Sn2MnCr3 (space group P4mm)
functional: MACE-MPA-0 (machine-learned potential)
unit-cell volume (6 atoms): 89.19 Å³

In6Ga4AsP5Sb4 (space group C2)
functional: GAM
unit-cell volume (40 atoms): 1152 Å³

GdV2O4 (space group Pnma)
functional: r²SCAN
unit-cell volume (28 atoms): 305.8 Å³
volume per atom: 10.92 Å³

GaHg2CuTeSe2S (space group P1)
functional: r²SCAN
unit-cell volume (Z = 1): 207.4 Å³

MnLiS2 (space group P21/c)
functional: r²SCAN
unit-cell volume (16 atoms): 258.7 Å³

In2NAs (space group P3m1)
functional: PET-MAD-S 1.6 (machine-learned potential)
unit-cell volume: 170.7 Å³
number of formula units Z: 2
volume per atom: 21.34 Å³

AlNiLi2O4 (space group P2/m)
functional: r2SCAN+U
unit-cell volume: 65.60 Å³
number of formula units Z: 1
volume per atom: 8.200 Å³

Ga2LiAu (space group Fm-3m)
functional: PBE
unit-cell volume (16 atoms): 264.7 Å³

MnAs2FeO6 (space group R3m)
functional: SevenNet-l3i5 (machine-learned potential)
unit-cell volume (hexagonal axes, Z = 3): 406.3 Å³

AlGa5P6 (space group P3m1)
functional: PBEsol
unit-cell volume: 241.9 Å³
number of atoms in the cell: 12

Ag2SiTe3 (space group Cm)
functional: HSE06
unit-cell volume (12 atoms): 367.6 Å³

Si (space group C2/m)
functional: PBE
unit-cell volume (16 atoms): 340.0 Å³

Ni2Co10RhIr (space group Pm)
functional: PBEsol
unit-cell volume: 155.2 Å³
number of atoms in the cell: 14

C2Cl4N3P (space group Cmcm)
functional: PET-MAD-S 1.6+D3(BJ) (machine-learned potential)
unit-cell volume: 772.4 Å³
number of formula units Z: 4
volume per atom: 19.31 Å³

hexagonal GeO2
functional: MACE-MPA-0 (machine-learned potential)
unit-cell volume (9 atoms): 129.3 Å³

Ta4WMn (space group P4/mmm)
functional: r²SCAN
unit-cell volume: 98.22 Å³
number of atoms in the cell: 6